First-principles data

junction between β-(In0.125Ga0.875)2O3 and β-AlIn0.5Ga0.5O3, coherently strained to (010)-oriented β-(In0.125Ga0.875)2O3 by a dielectric-dependent hybrid with spin–orbit coupling (remark: this method failed a lab check: barrier for holes) -> hole barrier from β-(In0.125Ga0.875)2O3 into β-AlIn0.5Ga0.5O3 0.026 eV